Formula  Space group  System  Functional  Remark  Total magnetic moment per atom [μB/atom]
Ga4NbNi5  P63/mmc  -  r2SCAN  -  0.0
CuKS3Zr  Cmcm  -  HSEsol  -  0.0
O3PbSn  R-3  -  r2SCAN  -  0.0
BeSi3Y2  P6/mmm  -  r2SCAN  -  0.0
BiFeV  F-43m  in the VFeSb lattice  rSCAN  doubtful  0.0
Cl2F2Hf  I4/mmm  -  r2SCAN+rVV10  -  0.0
GaNaS2  Pna21  -  PBE  -  0.0
Sc2CCl2  R-3m  -  r2SCAN  -  0.0
BeHCl  I-4m2  -  r2SCAN  -  0.0
AlLuPt  Pnma  -  PBE  -  0.0
CuLuPbSe3  Cmcm  -  HSE06  -  0.0
TaMoBC  Cmcm  -  r2SCAN  -  0.0
ClOSc  R-3m  -  r2SCAN+rVV10  -  0.0
Ga4NbO8  C2/m  -  r2SCAN  -  0.0
Ba2HfZrO6  Fm-3m  -  r2SCAN  -  0.0
Cl3I3LuY  C2  -  r2SCAN+rVV10  -  0.0
CdPd2Yb2  P4/mbm  -  r2SCAN  the magnetic order is undecided  0.0
Tl2VBr2Cl4  Fmmm  -  r2SCAN+rVV10  -  0.0
Cs2ZnSn  I4/m  -  r2SCAN  -  0.0
KLuSe2  R-3m  -  r2SCAN+rVV10  -  0.0
LiLuAu2  Fm-3m  -  r2SCAN  -  0.0
HgGaAsS  R3m  -  r2SCAN  -  0.0
pyrite-type PdS2  -  -  r2SCAN  -  0.0
HMoO5TlZn  P21/c  -  r2SCAN+rVV10  -  0.0